DFT results

* V2TiO7 (Pa-3): r2SCAN meta-GGA (remark: no self-trapped carrier was found) stabilization energy due to electron self-trapping 0.00 eV